Simulation summary

Within r²SCAN, BaNi2S4 (space group P21/m) (remark: without LO-TO splitting) is found to have a highest optical phonon frequency at Γ of 437 cm^-1.